Calculated properties

Within r²SCAN+rVV10, Ta₈W (space group P3̄1m) is found to have a total spin moment per formula unit of 0.00 μB. Within DFT (r2SCAN), La₂Y₃Ir₂ (space group C2/m) is found to have a total spin moment per formula unit of 0.32 μB. Within DFT (r2SCAN), Rb₃AgO₂ (space group Ibam) is found to have a total spin moment per formula unit of 0.00 μB. La₂HAsO₂ (space group Cmcm) was studied in r²SCAN+D4, where its total spin moment per formula unit equals 0.00 μB. Li₄Hg₃Pb (space group P4/mmm) was studied in r²SCAN+rVV10, where its total spin moment per formula unit equals 0.00 μB. Hf₂S₃ (space group C2/m) was studied in DFT (r2SCAN), where its total spin moment per formula unit equals 0.00 μB. Within DFT (r2SCAN), SrPoO3 (space group R-3) is found to have a total spin moment per formula unit of 0.00 μB. Sr₂SnS₃ (space group P2₁/m) was studied in HSE06+D3, where its total spin moment per formula unit equals 0.00 μB. Within r²SCAN+U, ZnMnF₆ (space group R3̄) is found to have a total spin moment per formula unit of 3.00 μB. Ni7Cu2 (space group P-62m) was studied in PBEsol+SOC (remark: another spin order may be lower), where its total spin moment per formula unit equals 3.40 μB. Ni7Au (space group Fm-3m) was studied in OFR2, where its total spin moment per formula unit equals 4.05 μB. Within DFT (r2SCAN), Na₂Te₂O₅ (sodium ditellurite) (space group C2/c) is found to have a total spin moment per formula unit of 0.00 μB. HfTi₂B₆ (space group R3̄m) was studied in DFT (r2SCAN), where its total spin moment per formula unit equals 0.00 μB. Within DFT (r2SCAN), walstromite (BaCa₂Si₃O₉) is found to have a total spin moment per formula unit of 0.00 μB. MnSn₂O₂Cl₂ (space group C2/m) was studied in DFT (r2SCAN) (remark: not the ground state), where its total spin moment per formula unit equals 5.00 μB. Within DFT (r2SCAN), Ag₅Br₂F₅ (space group P1̄) is found to have a total spin moment per formula unit of 0.00 μB. LaCoAl (space group P2₁/c) was studied in DFT (r2SCAN), where its total spin moment per formula unit equals 0.00 μB. Within r²SCAN+U, Mo₃O₄ (space group I4₁/amd) (remark: the magnetic order is undecided) is found to have a total spin moment per formula unit of 0.00 μB. Within rMS-RPBEl, SmAgPb (space group P63mc) (remark: other calculations of this phase find no net moment) is found to have a total spin moment per formula unit of 5.74 μB. Ni7Cd2B7 (space group Imma) was studied in DFT (r2SCAN), where its total spin moment per formula unit equals 0.00 μB. LiCaAu₂P₂ (space group P3̄m1) was studied in DFT (r2SCAN), where its total spin moment per formula unit equals 0.00 μB. Ba₂ReNiO₆ (space group Fm3̄m) was studied in PBEsol+SOC, where its total spin moment per formula unit equals 2.07 μB. V₁₂Re₃Tc (space group Cmmm) was studied in DFT (r2SCAN), where its total spin moment per formula unit equals 0.00 μB. Within DFT (r2SCAN), NaBiHf₂O₆ (space group R3) is found to have a total spin moment per formula unit of 0.00 μB. Within hybrid DFT (HSE06), Rb₂(Cl₃)(ClO₄) (space group I4̄2m) is found to have a total spin moment per formula unit of 0.00 μB. Nb₅Ga₃ (space group I4/mcm) was studied in DFT (PBEsol), where its total spin moment per formula unit equals 0.00 μB. Within DFT (r2SCAN), HoRhGe (space group Pnma) (remark: 4f moments left out) is found to have a total spin moment per formula unit of 0.00 μB. Cu₆RhF₁₂ (space group R3̄) was studied in DFT (r2SCAN), where its total spin moment per formula unit equals 3.00 μB. Within DFT (PBE), CoNiAl2 (space group P4/mmm) is found to have a total spin moment per formula unit of 0.54 μB. CrFeSe2F2 (space group Pm) was studied in rev-vdW-DF2 (remark: another spin order may be lower), where its total spin moment per formula unit equals 5.74 μB. Li4ScNp3S8 (space group R-3m) was studied in DFT (r2SCAN), where its total spin moment per formula unit equals 12.0 μB. K₂La₂Bi₂O (space group I4/mmm) was studied in r²SCAN+rVV10, where its total spin moment per formula unit equals 0.00 μB.